First-principles data

Task: estimate the r²SCAN result for LaPtZn [Pnma, #62].
Answer: unit cell volume 257.3 Å³ and number of atoms in the cell 12